1. HfN4Ti3 (space group Cmmm, #65): a learned potential, harmonic, on a structure that the potential relaxed and DFT didn't MLIP ratio of the top to the bottom of the first phonon gap (1 if gapless) 1.61, zero-point energy from a machine-learned potential 71.1 meV atom⁻¹, MLIP vibrational entropy S_vib at 298 K 133.6 J/(mol K)
2. Mg2O5Sc2 (space group Cmcm, #63): PET-MAD, harmonic, on a structure that the potential relaxed and DFT didn't MLIP ratio of the top to the bottom of the first phonon gap (1 if gapless) 1, zero-point energy from a machine-learned potential 69.7 meV atom⁻¹, MLIP vibrational entropy S_vib at 298 K 142.2 J/(mol K)
3. Cu3Ge2Y (space group P4/nmm, #129): PET-MAD, harmonic, on a structure that the potential relaxed and DFT didn't MLIP ratio of the top to the bottom of the first phonon gap (1 if gapless) 1, zero-point energy from a machine-learned potential 28.9 meV atom⁻¹, MLIP vibrational entropy S_vib at 298 K 211.8 J/(mol K)
4. Ga10Ge13Sr4 (space group I-43m, #217), element: Sr: a learned potential, harmonic, on a structure that the potential relaxed and DFT didn't MLIP ratio of the top to the bottom of the first phonon gap (1 if gapless) 1, zero-point energy from a machine-learned potential 26.8 meV atom⁻¹, MLIP vibrational entropy S_vib at 298 K 1037 J/(mol K), MLIP-predicted mean strontium phonon frequency 64 cm⁻¹, √⟨u²⟩ per Cartesian direction for Sr at T = 298 K (machine-learned force field) 0.163 Å
5. BaAgTeF (space group P4/nmm): a learned potential, harmonic, on a structure that the potential relaxed and DFT didn't MLIP ratio of the top to the bottom of the first phonon gap (1 if gapless) 1.35, zero-point energy from a machine-learned potential 22.9 meV atom⁻¹, MLIP vibrational entropy S_vib at 298 K 170.0 J/(mol K)
6. Ag8Cd3Zn12Ga8SnS32 (space group P1): a learned potential, harmonic, on a structure that the potential relaxed and DFT didn't MLIP ratio of the top to the bottom of the first phonon gap (1 if gapless) 1.18, zero-point energy from a machine-learned potential 37.7 meV atom⁻¹, MLIP vibrational entropy S_vib at 298 K 2074 J/(mol K)
7. Ca4NiO5 (space group R-3m): PET-OMat, harmonic, on a structure that the potential relaxed and DFT didn't MLIP ratio of the top to the bottom of the first phonon gap (1 if gapless) 1, zero-point energy from a machine-learned potential 52.6 meV atom⁻¹, MLIP vibrational entropy S_vib at 298 K 211 J/(mol K)
8. Ga2Te (space group C2/m, #12): PET-MAD, harmonic, on a structure that the potential relaxed and DFT didn't MLIP ratio of the top to the bottom of the first phonon gap (1 if gapless) 1.03, zero-point energy from a machine-learned potential 24.9 meV atom⁻¹, MLIP vibrational entropy S_vib at 298 K 122.4 J/(mol K)